First-principles data

CuC₂N₈·H₂O (C2/c) by r2SCAN shifted to the HSE06 gap -> absorption threshold for vertical transitions at α = 1 μm⁻¹ 4.41 eV, theoretical absorption threshold measured from the band-gap energy 0.03 eV, absorption threshold for vertical transitions at α = 10 μm⁻¹ 4.48 eV, α at 589 nm (direct transitions only) 0.00 per μm, maximum theoretical PV efficiency for a 0.5-micrometer-thick absorber (direct absorption only) 0.0 %
LaC6N9 (Cmcm) by r2SCAN shifted to the HSE06 gap -> absorption threshold for vertical transitions at α = 1 μm⁻¹ 5.21 eV, theoretical absorption threshold measured from the band-gap energy 0.19 eV, absorption threshold for vertical transitions at α = 10 μm⁻¹ 5.38 eV, α at 589 nm (direct transitions only) 0.00 per μm, maximum theoretical PV efficiency for a 0.5-micrometer-thick absorber (direct absorption only) 0.0 %
C14H12Cl2N2O2Os (C2/c) by r2SCAN+rVV10 shifted to the HSE06 gap -> absorption threshold for vertical transitions at α = 1 μm⁻¹ 3.23 eV, theoretical absorption threshold measured from the band-gap energy 0.01 eV, absorption threshold for vertical transitions at α = 10 μm⁻¹ 4.04 eV, α at 589 nm (direct transitions only) 0.00 per μm, maximum theoretical PV efficiency for a 0.5-micrometer-thick absorber (direct absorption only) 2.4 %
Sr₂(BO₃)Br (P3̄m1) by r2SCAN shifted to the HSE06 gap -> absorption threshold for vertical transitions at α = 1 μm⁻¹ 5.94 eV, theoretical absorption threshold measured from the band-gap energy 1.22 eV, absorption threshold for vertical transitions at α = 10 μm⁻¹ 6.85 eV, α at 589 nm (direct transitions only) 0.00 per μm, maximum theoretical PV efficiency for a 0.5-micrometer-thick absorber (direct absorption only) 0.0 %
clinoenstatite (MgSiO3) (P21/c) by r2SCAN shifted to the HSE06 gap -> absorption threshold for vertical transitions at α = 1 μm⁻¹ 7.09 eV, theoretical absorption threshold measured from the band-gap energy 0.37 eV, absorption threshold for vertical transitions at α = 10 μm⁻¹ 8.22 eV, α at 589 nm (direct transitions only) 0.00 per μm, maximum theoretical PV efficiency for a 0.5-micrometer-thick absorber (direct absorption only) 0.0 %
RbMgNpBr₆ (P3̄1c) by r2SCAN+rVV10 shifted to the HSE06 gap -> absorption threshold for vertical transitions at α = 1 μm⁻¹ 4.79 eV, theoretical absorption threshold measured from the band-gap energy 0.95 eV, absorption threshold for vertical transitions at α = 10 μm⁻¹ 4.99 eV, α at 589 nm (direct transitions only) 0.00 per μm, maximum theoretical PV efficiency for a 0.5-micrometer-thick absorber (direct absorption only) 0.0 %
AgCdInF₆ (P4₂nm) by r2SCAN shifted to the HSE06 gap -> absorption threshold for vertical transitions at α = 1 μm⁻¹ 3.74 eV, theoretical absorption threshold measured from the band-gap energy 0.77 eV, absorption threshold for vertical transitions at α = 10 μm⁻¹ 6.71 eV, α at 589 nm (direct transitions only) 0.00 per μm, maximum theoretical PV efficiency for a 0.5-micrometer-thick absorber (direct absorption only) 0.9 %
potassium sulfate (Pnma) by r2SCAN shifted to the HSE06 gap -> absorption threshold for vertical transitions at α = 1 μm⁻¹ 9.00 eV, theoretical absorption threshold measured from the band-gap energy 1.63 eV, absorption threshold for vertical transitions at α = 10 μm⁻¹ 9.60 eV, α at 589 nm (direct transitions only) 0.00 per μm, maximum theoretical PV efficiency for a 0.5-micrometer-thick absorber (direct absorption only) 0.0 %